DFT results

Within r2SCAN meta-GGA, hexagonal YSc2B6 in P6/mmm is found to have a formation energy from the elements of -0.78 eV per atom.
P-type conduction in orthorhombic CdBe2Se3 in Fdd2 was studied in HSE06 with spin–orbit coupling, where its Seebeck coefficient at 600 K and a carrier concentration of 1e+18 cm⁻³ equals 589 uV/K, its Seebeck coefficient at 600 K and a carrier concentration of 1e+19 cm⁻³ equals 394 uV/K, its Seebeck coefficient at 600 K and a carrier concentration of 1e+20 cm⁻³ equals 214 uV/K and its Seebeck coefficient at 600 K and a carrier concentration of 1e+21 cm⁻³ equals 75 uV/K.
NaZr2SbTe2 in R-3m was studied in MACE-MPA-0 (machine-learned potential), where its lowest ω_opt(Γ) (< 0 if imaginary) equals 69.18 cm⁻¹.
Within HSE06 hybrid DFT, a (010) slab of orthorhombic Sn(SCN)F in Pnma (terminated by half a plane of Sn(SCN)F, with Sn(SCN)F beneath, from the bulk band edges) is found to have an E_vac − E_VBM of 5.98 eV.
Within r2SCAN meta-GGA, orthorhombic TaW in Cmmm is found to have a G of 77.2 GPa, a modulus of elasticity in tension of 210 GPa, a Poisson coefficient of 0.36, a theoretical density of 18 g/cm3, a bulk modulus of 256 GPa and a universal anisotropy of 0.19.
triclinic Au2SnGeAs2 in P1 was studied in r2SCAN meta-GGA (remark: doubtful: the gap is so narrow that the bands may be crossed or inverted), where its theoretical minimum direct energy gap equals 0.553 eV.
trigonal NaLiPuCl6 in P-31c was studied in r²SCAN+U, where its magnetic moment on the plutonium atom equals 3.86 Bohr magnetons.
hexagonal Li4IrAuIn2 in P-6m2 (with the lattice vectors of Mg4IrAuIn2) was studied in DFT (PBEsol) (remark: doubtful), where its electronic density of states near the Fermi level (within about 0.2 eV) equals 0.508 states/eV per atom.
Within r2SCAN meta-GGA, orthorhombic FeCo2Pt5 in Pbam is found to have a Co–Pt nearest-neighbor distance of 2.64 Å, a Fe–Pt nearest-neighbor distance of 2.65 Å and a shortest Pt–Pt bond length of 2.70 Å.
Within r2SCAN meta-GGA, the (010) surface of LaO(O2) in Cmcm is found to have a specific surface energy of 0.32 J/m^2.
Ru2Ni3Al2Si3 in Amm2 was studied in DFT (PBEsol) (remark: doubtful: the cell and its end members may not have kept one structure), where its ΔE_mix vs. Cmmm Ru2Ni3Al5 and Cmmm Ru2Ni3Si5 equals -60.37 meV atom⁻¹.
Ti2SiC in P4/mmm (+1% uniaxial strain along [100], other dimensions held) was studied in SevenNet-l3i5 (machine-learned potential), where its lowest ω_opt(Γ) (< 0 if imaginary) equals -198.2 cm⁻¹.
monoclinic C13H19NO2 in Cc was studied in HSE06 hybrid DFT, where its theoretical direct band gap equals 4.86 eV and its theoretical SOC-corrected band gap equals 4.86 eV.
Within HSE06 with spin–orbit coupling, electrons in the conduction band of hexagonal LuScO3 (lutetium scandate) in P6_3/mmc is found to have a Seebeck coefficient at 900 K and a carrier concentration of 1e+18 cm⁻³ of -724 uV/K, a Seebeck coefficient at 900 K and a carrier concentration of 1e+19 cm⁻³ of -525 uV/K, a Seebeck coefficient at 900 K and a carrier concentration of 1e+20 cm⁻³ of -327 uV/K and a Seebeck coefficient at 900 K and a carrier concentration of 1e+21 cm⁻³ of -132 uV/K.
Within DFT (PBEsol), tetragonal YRu4B4 in I4_1/acd is found to have a plasma frequency ω_p of 2.3 eV, a v_F,rms of 0.16 ×10⁶ m/s, a total DOS at the Fermi level (both spins) of 0.86 per eV per atom, a dimensionless electron–phonon coupling (EPC) strength λ of 0.69, a transport electron-phonon coupling constant of 0.72 and a phonon energy at 50% of the integrated transport EPC strength λ_tr of 22 meV.
orthorhombic SrRhAl2 in Cmcm was studied in r2SCAN meta-GGA, where its volume equals 22.1 Å^3/atom.
triclinic Li4V2(HPO4)3(PO4) in P1 was studied in r²SCAN+U, where its H–O nearest-neighbor distance equals 0.97 Å, its P–O nearest-neighbor distance equals 1.51 Å, its Li–O nearest-neighbor distance equals 1.91 Å and its V–O nearest-neighbor distance equals 2.02 Å.
hexagonal TiPtAl in P6_3/mmc was studied in r2SCAN meta-GGA, where its net spin moment equals 0.00 μB per atom.
Within HSE06 hybrid DFT, aluminum replacing magnesium (Al_{Mg}) in tetragonal Ca2Mg2GeSi in P4mm is found to have a (1+/0) charge transition level above the VBM of 0.48 eV and a donor ionization energy (1+/0) of 0.01 eV.
orthorhombic NaSnB6 in Cmce was studied in r2SCAN meta-GGA, where its volume equals 10.7 Å^3/atom.
C28H22Cl2N2 in P-1 was studied in HSE06 hybrid DFT, where its theoretical direct band gap equals 2.17 eV and its theoretical SOC-corrected band gap equals 1.92 eV.
Within PET-OMAD-S (machine-learned potential), trigonal MgBeSbH in P3m1 is found to have a lowest ω_opt(Γ) (< 0 if imaginary) of 113.3 cm⁻¹.
trigonal Y2RhGa6 in P-3m1 was studied in r2SCAN meta-GGA, where its electronic density of states at the Fermi level N(E_F) equals 0.62 per eV per atom.
A film, in (100) orientation, of TiPt8 (ca. 8 Å thick, outermost platinum exchanged for rhodium) was studied in DFT (PBEsol), where its electronic density of states near the Fermi level (within about 0.2 eV) equals 1.514 states/eV per atom.
Within r2SCAN meta-GGA, monoclinic Zr2Ir2Ge in C2/c is found to have an intensity reflection coefficient at 450 nm of 50 %, an intensity reflection coefficient at 550 nm of 50 %, an intensity reflection coefficient at 633 nm of 53 % and an intensity reflection coefficient at 650 nm of 53 %.
Within r2SCAN meta-GGA, tetragonal SmNi2Sb2 in P4/nmm is found to have a free-carrier plasma energy without interband screening of 3.92 eV, a minimum unscreened plasma energy over polarizations of 3.49 eV, a lowest plasmon energy ħω_pl of 15.61 eV, a solar-weighted absorptance of an optically thick sample of 44 %, a luminous transmittance T_lum for a 10 nm thin film of 26 % and a width of the photon-energy range with hyperbolic dispersion of 0.00 eV.
CdAlSbTe in R3m was studied in r2SCAN meta-GGA, where its volume equals 32.0 Å^3/atom.
Within r2SCAN meta-GGA, orthorhombic Y3Ni2Cu9 in Immm is found to have a L* of 81, a CIELAB a* (+ red, − green) of 3, a colour coordinate b* of 4 and a CIELAB chroma C* of 5.
Within r2SCAN meta-GGA, orthorhombic Ti5VRu6 in Immm is found to have a n(Ti 3d) per atom summed over filled states of 2.8, a centroid of the occupied Ti 3d PDOS (E_F = 0) of -2.95 eV, a n(V 3d) per atom summed over filled states of 3.7, a centroid of the occupied V 3d PDOS (E_F = 0) of -2.82 eV, a n(Ru 4d) per atom summed over filled states of 7.4 and a centroid of the occupied Ru 4d PDOS (E_F = 0) of -3.30 eV.
monoclinic C11H13N5NiOS4 in P2_1 was studied in r²SCAN+rVV10, where its average electron effective mass equals 5.00 m_e.
Within r²SCAN+U shifted to the HSE06 gap, cubic Li6NiF8 in Fm-3m is found to have a direct optical absorption onset E_onset at 10 μm⁻¹ of 8.63 eV, a direct absorption coefficient at 589 nm of 0.00 per μm and an ideal solar cell efficiency for a 0.5 μm thick absorber with direct absorption only of 0.0 %.
RbBi(SO4)2 in R-3 was studied in r2SCAN meta-GGA, where its n-type DOS effective mass equals 1.7 m_e, its effective conduction band density of states (300 K) equals 5.7e+19 cm^-3, its energy difference between the first and second conduction bands equals 0.13 eV, its m_h* equals 7.0 m_e, its effective hole mass for density of states calculations equals 14 m_e and its valence band effective density of states N_v at 300 K equals 1.4e+21 cm^-3.